First-principles data

When tetragonal Li2NiSnO4 in P4122, tetragonal is calculated with r2SCAN+U, the unit cell volume (Z = 4) is 312.6 Å³ and the volume per atom is 9.770 Å³.